Calculations on the SrF₂ (110)/Au (111) interface with r2SCAN+rVV10 yield a spacing of 2.87 Å. Calculations on the TiO2-terminated BaTiO₃ (001)/Pd (111) interface with r2SCAN+rVV10 yield a spacing of 2.21 Å. Calculations on the NaCl (110)/Nb (110) interface with r2SCAN+rVV10 yield a spacing of 2.11 Å. With r2SCAN+rVV10, we obtain for the YTaO₄ (1̄11)/Ag (111) interface a spacing of 2.33 Å. With r2SCAN+rVV10, we obtain for the rutile-structured GeO₂ (110)/CuPd (110) interface a spacing of 1.81 Å. With r2SCAN+rVV10, we obtain for the Sc₂Si₂O₇ (110)/Ga (010) interface a spacing of 1.90 Å. Calculations on the baddeleyite-structured ZrO₂ (1̄11)/Ru (0001) interface with r2SCAN+rVV10 yield a spacing of 1.85 Å. With r2SCAN+rVV10, we obtain for the AlF₃ (011̄2)/Cu (111) interface a spacing of 2.16 Å. Calculations on the W-terminated WC (0001)/Pt₃Sn (111) interface with r2SCAN+rVV10 yield a spacing of 2.23 Å. With r2SCAN+rVV10, we obtain for Cu(111) on BaWO4(001) (scheelite structure) a spacing of 2.23 Å. With r2SCAN+rVV10, we obtain for Pt(001) on MgO(110) (rock salt structure) a spacing of 2.16 Å. With r2SCAN+rVV10, we obtain for a TaN (100) contact to ML PtTe₂ (remark: the sheet didn't stay whole) a spacing of 2.81 Å, a work function of the contact of 3.15 eV and a change of vacuum level on adding the sheet of 1.37 eV.